Task: estimate the PET-OMAD-S+D3(BJ) (machine-learned potential) result for SiO2 (Pccn, No. 56).
Answer: unit cell volume (24 atoms) 327.2 Å³

Task: estimate the r2SCAN result for Ti (Pm-3n, No. 223).
Answer: unit cell volume 142.0 Å³, number of atoms in the cell 8 and volume per atom 17.75 Å³

Task: estimate the MACE-MPA-0 (machine-learned potential) result for ZnRh2In (Fm-3m).
Answer: unit cell volume 247.9 Å³ and number of formula units Z 4

Task: estimate the PET-OMat-S (machine-learned potential) result for ellisite (Tl3AsS3) (R3m, No. 160).
Answer: unit cell volume (hexagonal axes) 615.1 Å³ and number of formula units Z 3

Q: What does PBEsol give for Ag5Al4 (P63/mcm)?
A: The unit cell volume (18 atoms) is 292.6 Å³.

Task: estimate the r2SCAN result for CaNi5Ga2 (Immm).
Answer: unit cell volume 223.8 Å³ and number of atoms in the cell 16

Task: estimate the r2SCAN result for BeCd4S2Se3 (Imm2).
Answer: unit cell volume 496.6 Å³ and number of atoms in the cell 20

Task: estimate the rVV10 result for Ga2Te2BrI (Cm, No. 8).
Answer: unit cell volume 410.6 Å³, number of atoms in the cell 12 and volume per atom 34.22 Å³

Q: What does rev-vdW-DF2 give for PbSiC2 (Pmm2)?
A: The unit cell volume (4 atoms) is 62.66 Å³ and the volume per atom is 15.67 Å³.

Q: What does PET-MAD-S 1.6 (machine-learned potential) give for SrC2-II?
A: The unit cell volume is 231.8 Å³, the number of formula units Z is 4 and the volume per atom is 19.31 Å³.

Q: What does r2SCAN give for Sc3TiO6 (R-3, No. 148)?
A: The unit cell volume (hexagonal axes) is 699.0 Å³ and the number of formula units Z is 6.

Q: What does PBEsol give for ZrNiAl (P-62m, No. 189)?
A: The unit cell volume (9 atoms) is 140.2 Å³.

Task: estimate the r2SCAN result for HfVB2 (P4/mmm, No. 123).
Answer: unit cell volume (4 atoms) 47.57 Å³ and volume per atom 11.89 Å³

Task: estimate the r2SCAN result for KAu(CN)2 (R-3, No. 148).
Answer: unit cell volume (hexagonal axes) 1203 Å³, number of atoms in the cell 54 and volume per atom 22.28 Å³

Task: estimate the r²SCAN+rVV10 result for Be2MnTe3 (Imm2, No. 44).
Answer: unit cell volume 299.5 Å³ and number of atoms in the cell 12

Task: estimate the optB86b-vdW result for cubic Y2O3 (Ia-3, No. 206).
Answer: unit cell volume 1191 Å³ and number of atoms in the cell 80